{"compound": "trigonal SnGaSbO6", "space_group": "P-31c, no. 163", "method": "r2SCAN", "hole effective mass m_h* in the (001) plane [m0]": 22, "c-axis hole effective mass [m0]": 2.3}
{"compound": "monoclinic C12H17NO4", "space_group": "C2/c, no. 15", "method": "r2SCAN+rVV10", "hole effective mass at 3° from the c* axis [m0]": 12, "hole effective mass along b [m0]": 40}
{"compound": "orthorhombic PbAgLi2F8", "space_group": "Cmmm, no. 65", "method": "r2SCAN", "m*_h,a [m0]": 2.3}
{"compound": "trigonal NdCs3Sb2O6", "space_group": "P-3m1, no. 164", "method": "r2SCAN", "hole effective mass m_h* in the (001) plane [m0]": 1.1, "c-axis hole effective mass [m0]": 1.9}
{"compound": "CaZn2Ti8O19", "space_group": "P1", "method": "r2SCAN", "hole effective mass at 8° from the normal to the ac plane [m0]": 11, "effective hole mass 8° away from the [101] direction [m0]": 15, "effective hole mass 2° away from the [10−1] direction [m0]": 40}
{"compound": "monoclinic HgRb2F5", "space_group": "C2/c, no. 15", "method": "r2SCAN", "c-axis hole effective mass [m0]": 0.73}
{"compound": "PbBi2Se2S2", "space_group": "R-3m", "method": "r2SCAN+rVV10", "hole effective mass m_h* in the (001) plane [m0]": 0.29, "c-axis hole effective mass [m0]": 0.50}
{"compound": "tetragonal SnAcKO4", "space_group": "I4mm, no. 107", "method": "r2SCAN", "hole effective mass m_h* in the (001) plane [m0]": 6.1, "c-axis hole effective mass [m0]": 1.7}
{"compound": "triclinic Zn2P2S6", "space_group": "P-1, no. 2", "method": "r2SCAN+rVV10", "effective hole mass 20° away from the [11−1] direction [m0]": 0.73, "effective hole mass 21° away from the [111] direction [m0]": 1.0, "hole effective mass at 23° from the a axis [m0]": 2.3}
{"compound": "trigonal CdPbCaCl6", "space_group": "P-31c, no. 163", "method": "r2SCAN+rVV10", "hole effective mass m_h* in the (001) plane [m0]": 1.7, "c-axis hole effective mass [m0]": 1.1}
{"compound": "monoclinic VSnCaO5", "space_group": "C2/c, no. 15", "method": "r2SCAN+U", "effective hole mass 11° away from the [10−1] direction [m0]": 4.7, "effective hole mass 6° away from the [101] direction [m0]": 9.1, "hole effective mass along b [m0]": 9.7}
{"compound": "Fr2Ni3Se4", "space_group": "Fmmm", "method": "r2SCAN+rVV10", "hole effective mass along b [m0]": 1.2, "m*_h,a [m0]": 1.2}
{"compound": "tetragonal V2TiCrO10", "space_group": "P-4m2, no. 115", "method": "r2SCAN+rVV10", "hole effective mass m_h* in the (001) plane [m0]": 2.0, "c-axis hole effective mass [m0]": 3.2}
{"compound": "monoclinic NiMgF5", "space_group": "P21/c, no. 14", "method": "r2SCAN+U", "c-axis hole effective mass [m0]": 4.7, "hole effective mass along b [m0]": 12}
{"compound": "K2Pt(NO2)3Cl3", "space_group": "P21/m", "method": "r2SCAN", "m_h at 5° to [001] [m0]": 12, "hole effective mass along b [m0]": 13, "hole mass 5° off the bc-plane normal [m0]": 31}
{"compound": "orthorhombic SbI2Cl", "space_group": "Imm2, no. 44", "method": "r2SCAN+rVV10", "m*_h,a [m0]": 0.55, "hole effective mass along b [m0]": 1.7, "c-axis hole effective mass [m0]": 1.7}
{"compound": "Sr3AlAs3", "space_group": "Cmce", "method": "r2SCAN+rVV10", "c-axis hole effective mass [m0]": 0.58, "hole effective mass along b [m0]": 1.5, "m*_h,a [m0]": 2.6}
{"compound": "monoclinic Al2CdBr8", "space_group": "C2/m, no. 12", "method": "r2SCAN+rVV10", "hole effective mass along b [m0]": 1.5, "hole effective mass at 10° from the c* axis [m0]": 5.5, "hole effective mass at 10° from the a axis [m0]": 7.6}
{"compound": "monoclinic Sn2MnSrBr8", "space_group": "P2/m, no. 10", "method": "r2SCAN+U+rVV10", "effective hole mass 19° away from the [101] direction [m0]": 0.47, "effective hole mass 22° away from the [10−1] direction [m0]": 1.7, "hole effective mass along b [m0]": 4.9}
{"compound": "trigonal Bi2TlNa2Rb3", "space_group": "P3m1, no. 156", "method": "r2SCAN+rVV10", "hole effective mass m_h* in the (001) plane [m0]": 1.2, "c-axis hole effective mass [m0]": 0.71}
{"compound": "SbPF6", "space_group": "Pm", "method": "r2SCAN+rVV10", "m_h at 15° to [001] [m0]": 1.4, "hole mass 15° off the bc-plane normal [m0]": 6.2}
{"compound": "K3Mn2Br3Cl4", "space_group": "Immm", "method": "r2SCAN+U+rVV10", "hole effective mass along b [m0]": 2.9, "c-axis hole effective mass [m0]": 5.8, "m*_h,a [m0]": 22}
{"compound": "tetragonal VEuSrO2Br2", "space_group": "I4mm, no. 107", "method": "r2SCAN+U", "hole effective mass m_h* in the (001) plane [m0]": 29}
{"compound": "monoclinic Nb2SrTl2O7", "space_group": "C2/m, no. 12", "method": "r2SCAN+rVV10", "m*_h,a [m0]": 0.89, "hole effective mass along b [m0]": 1.2, "effective mass of holes along c* [m0]": 1.2}
{"compound": "monoclinic Al2Te5", "space_group": "C2/m, no. 12", "method": "r2SCAN+rVV10", "hole effective mass along b [m0]": 0.27, "m_h at 4° to [001] [m0]": 0.71, "hole mass 4° off the bc-plane normal [m0]": 1.4}
{"compound": "monoclinic InLiRbBr3", "space_group": "P21/m, no. 11", "method": "r2SCAN+rVV10", "hole effective mass along b [m0]": 5.4, "effective hole mass 3° away from the [101] direction [m0]": 8.6}
{"compound": "CuAuF5", "space_group": "C2/c", "method": "r2SCAN+rVV10", "effective hole mass 7° away from the [101] direction [m0]": 5.8, "hole effective mass along b [m0]": 8.9, "effective hole mass 5° away from the [10−1] direction [m0]": 38}
{"compound": "tetragonal Ca4Sb2S", "space_group": "I-42d, no. 122", "method": "r2SCAN+rVV10", "hole effective mass m_h* in the (001) plane [m0]": 0.46, "c-axis hole effective mass [m0]": 0.70}
{"compound": "orthorhombic MgNa2TeS4", "space_group": "Imma, no. 74", "method": "r2SCAN", "c-axis hole effective mass [m0]": 0.41, "hole effective mass along b [m0]": 1.3, "m*_h,a [m0]": 2.2}
{"compound": "monoclinic C14H15NO3S", "space_group": "P21, no. 4", "method": "r2SCAN+rVV10", "hole effective mass along b [m0]": 3.3}
{"compound": "triclinic C9H15NO4", "space_group": "P-1, no. 2", "method": "r2SCAN+rVV10", "hole effective mass at 6° from the a axis [m0]": 6.2, "hole effective mass at 13° from the c* axis [m0]": 32}
{"compound": "chalcopyrite AlCuS2", "method": "r2SCAN", "hole effective mass m_h* in the (001) plane [m0]": 1.9, "c-axis hole effective mass [m0]": 1.1, "observed": "hole mass 1.1 m_e (single crystal, heavy holes, topmost valence band V1, from exciton translation mass 1.0-1.3, exciton reflectivity analysis)"}